Simulation summary

When OSr2Te in P4/nmm, no. 129 is calculated with HSE06, the unit cell volume is 217.4 Å³ and the number of atoms in the cell is 8.
When Ca2IrSn2 in C2/m, no. 12 is calculated with r²SCAN, the unit cell volume is 508.6 Å³ and the number of formula units Z is 4.
When GaPtU in P-62m, no. 189 is calculated with r²SCAN, the unit-cell volume is 177.9 Å³ and the number of atoms in the cell is 9.
When Mg2O3Zn in C2/m, no. 12 is calculated with SevenNet-l3i5 (machine-learned potential), the cell volume is 236.1 Å³, the number of atoms in the cell is 24 and the volume per atom is 9.839 Å³.
We ran r²SCAN+rVV10 on C28H24Cu2N6O12 in P-1, no. 2 and found that its unit cell volume (72 atoms) is 668.2 Å³ and its volume per atom is 9.280 Å³.
We ran PET-MAD-S 1.6 (machine-learned potential) on Pt2Th in I4/mmm, no. 139 and found that its cell volume (Z = 4) is 253.7 Å³.
We ran r²SCAN on MgZnIn2 in R3m and found that its conventional cell volume (hexagonal axes) is 265.2 Å³ and its number of formula units Z is 3.
We ran PET-OMat-S (machine-learned potential) on Ba3Ga2Ge2 in Immm, no. 71 and found that its volume of the conventional unit cell is 447.9 Å³ and its number of atoms in the cell is 14.
When Ba2HgCdO4 in P4/mmm is calculated with GGA-PBEsol, the unit cell volume (8 atoms) is 163.7 Å³.
When potassium tetrachloroborate in Cmc2_1, no. 36 is calculated with GGA-PBE, the unit-cell volume (24 atoms) is 747.6 Å³.
We ran r²SCAN on Y3InN3 in P4/mmm and found that its unit cell volume (7 atoms) is 114.3 Å³.
When Nb5Ag in Cmmm is calculated with r²SCAN, the cell volume V (Z = 2) is 214.1 Å³.
When Ag2AuLa2Pd4Pt3 in Pm, no. 6 is calculated with r²SCAN, the volume of the conventional unit cell (Z = 1) is 224.4 Å³.
We ran r²SCAN on Al2Co3Fe3V4 in I4/mmm, no. 139 (remark: doubtful) and found that its cell volume (24 atoms) is 282.2 Å³.
We ran MACE-MPA-0 (machine-learned potential) on CoNi2PtSi4 in Pm, no. 6 and found that its volume of the unit cell (8 atoms) is 102.4 Å³.
When ThFe2Si2 in I4/mmm is calculated with r²SCAN, the cell volume (10 atoms) is 164.4 Å³.